Calculated properties

| compound | symmetry | method | result |
|---|---|---|---|
| Cs2BaThSe4 | P2/m | r2SCAN+rVV10 | band centre from the valence band top (filled shells, Th 5f) -0.78 eV; electrons per atom (filled shells, Se 4p) 5.0; band centre from the valence band top (filled shells, Se 4p) -1.15 eV |
| CsTl2Bi2Cl9 | P-3m1 | r2SCAN+rVV10 | band centre from the valence band top (filled shells, Bi 6s) -9.19 eV; electrons per atom (filled shells, Bi 6p) 1.9; electrons per atom (filled shells, Cl 3p) 5.5; band centre from the valence band top (filled shells, Cl 3p) -2.13 eV |
| Cs2Sb4S7 | P2_1/c | r2SCAN+rVV10 | band centre from the valence band top (filled shells, S 3p) -2.08 eV |
| CsAcSnS3 | P2_1/m | r2SCAN+rVV10 | band centre from the valence band top (filled shells, Sn 5s) -5.77 eV; electrons per atom (filled shells, Sn 5p) 1.9; electrons per atom (filled shells, S 3p) 4.8; band centre from the valence band top (filled shells, S 3p) -2.07 eV |
| K2Pb2S3 | I2_13 | r2SCAN+rVV10 | band centre from the valence band top (filled shells, S 3p) -1.22 eV |
| La2TiVS6 | P2_1/c | r2SCAN | band centre from the valence band top (filled shells, V 3d) -1.41 eV; electrons per atom (filled shells, S 3p) 4.7; band centre from the valence band top (filled shells, S 3p) -3.24 eV |
| KTlH2Cl4 | I422 | r2SCAN | band centre from the valence band top (filled shells, H 1s) -5.51 eV; electrons per atom (filled shells, Cl 3p) 5.5; band centre from the valence band top (filled shells, Cl 3p) -1.96 eV |
| Li3LaSb2 | P-3m1 | r2SCAN | band centre from the valence band top (filled shells, Sb 5p) -1.92 eV |
| KGdCl4 | P-1 | r2SCAN+rVV10 | band centre from the valence band top (filled shells, Cl 3p) -1.23 eV |
| Bi4FeS7 | C2/m | r2SCAN | band centre from the valence band top (filled shells, S 3p) -3.16 eV |
| La2SeS2 | P-3m1 | r2SCAN+rVV10 | band centre from the valence band top (filled shells, S 3p) -1.88 eV |
| ZnAlPS | R3m | r2SCAN | band centre from the valence band top (filled shells, S 3p) -3.15 eV |
| BeSnSb2 | I-42d | r2SCAN+rVV10 | band centre from the valence band top (filled shells, Sb 5p) -3.04 eV |
| PbZnCl4 | I4_1/amd | r2SCAN+rVV10 | band centre from the valence band top (filled shells, Cl 3p) -1.52 eV |
| CaYAsSe | R3m | r2SCAN+rVV10 | band centre from the valence band top (filled shells, Se 4p) -3.01 eV |
| CdIn4As4S | R3m | r2SCAN+rVV10 | band centre from the valence band top (filled shells, As 4s) -10.67 eV; electrons per atom (filled shells, As 4p) 3.8; band centre from the valence band top (filled shells, As 4p) -2.57 eV; electrons per atom (filled shells, S 3p) 5.0; band centre from the valence band top (filled shells, S 3p) -3.30 eV |
| ordered TlBr0.4Cl0.6 | C2/m | r2SCAN+rVV10 | band centre from the valence band top (filled shells, Cl 3p) -2.37 eV |
| SrGdCuTe2Se | Cmcm | r2SCAN+rVV10 | band centre from the valence band top (filled shells, Te 5s) -10.85 eV; electrons per atom (filled shells, Te 5p) 4.9; band centre from the valence band top (filled shells, Te 5p) -2.38 eV; electrons per atom (filled shells, Se 4p) 4.9; band centre from the valence band top (filled shells, Se 4p) -3.29 eV |
| Rb3Na2TlBi2 | P3m1 | r2SCAN+rVV10 | band centre from the valence band top (filled shells, Bi 6s) -9.62 eV; electrons per atom (filled shells, Bi 6p) 4.4; band centre from the valence band top (filled shells, Bi 6p) -0.93 eV |
| SrCuInTe3 | P21/m | r2SCAN+rVV10 | band centre from the valence band top (filled shells, Te 5s) -11.28 eV; electrons per atom (filled shells, Te 5p) 4.8; band centre from the valence band top (filled shells, Te 5p) -2.71 eV |
| Rb2U3SnS8 | R3m | r2SCAN+rVV10 | band centre from the valence band top (filled shells, Sn 5s) -6.13 eV; electrons per atom (filled shells, Sn 5p) 1.7; electrons per atom (filled shells, S 3p) 4.6; band centre from the valence band top (filled shells, S 3p) -2.92 eV |
| Ba2Cu2ThTe5 | C2/m | r2SCAN+rVV10 | band centre from the valence band top (filled shells, Th 5f) -1.67 eV; electrons per atom (filled shells, Te 5s) 1.8; band centre from the valence band top (filled shells, Te 5s) -10.92 eV; electrons per atom (filled shells, Te 5p) 4.9; band centre from the valence band top (filled shells, Te 5p) -2.55 eV |
| InTeSe | P2_1/c | r2SCAN+rVV10 | band centre from the valence band top (filled shells, Te 5p) -2.16 eV; electrons per atom (filled shells, Se 4p) 4.3; band centre from the valence band top (filled shells, Se 4p) -3.38 eV |
| SrAuSbTe3 | P21/m | r2SCAN+rVV10 | band centre from the valence band top (filled shells, Te 5s) -11.36 eV; electrons per atom (filled shells, Te 5p) 4.7; band centre from the valence band top (filled shells, Te 5p) -2.77 eV |
| Ag5PaS5 | C2/m | r2SCAN | band centre from the valence band top (filled shells, S 3p) -3.32 eV |
| TlAgSe | Pnma | r2SCAN | band centre from the valence band top (filled shells, Se 4p) -2.34 eV |
| CsSnBr3 | P4/mbm | r2SCAN+rVV10 | band centre from the valence band top (filled shells, Br 4p) -3.75 eV |
| K3ThCl7 | Cm | r2SCAN+rVV10 | band centre from the valence band top (filled shells, Cl 3p) -1.23 eV |
| KSrLaCl6 | P-31c | r2SCAN+rVV10 | band centre from the valence band top (filled shells, Cl 3p) -0.85 eV |
| Rb4LuSbCl12 | P4/mmm | r2SCAN+rVV10 | band centre from the valence band top (filled shells, Sb 5s) -10.99 eV; electrons per atom (filled shells, Sb 5p) 2.2; electrons per atom (filled shells, Cl 3p) 5.5; band centre from the valence band top (filled shells, Cl 3p) -1.71 eV |
| RbZnPS4 | P21/m | r2SCAN+rVV10 | band centre from the valence band top (filled shells, S 3p) -2.56 eV |
| AgIn3Te4 | P-4m2 | r2SCAN+rVV10 | band centre from the valence band top (filled shells, Te 5s) -11.21 eV; electrons per atom (filled shells, Te 5p) 4.4; band centre from the valence band top (filled shells, Te 5p) -2.61 eV |